Calculated properties

Cs2TiGe3O9 in No. 176, T = 300 K; r²SCAN; intragranular κ_lat along the a axis (grain size 100 nm): 1.4 W m-1 K-1; lattice thermal conductivity along the b axis within a single 100 nm grain: 1.4 W m-1 K-1; lattice thermal conductivity along the c axis within a single 100 nm grain: 2.2 W m-1 K-1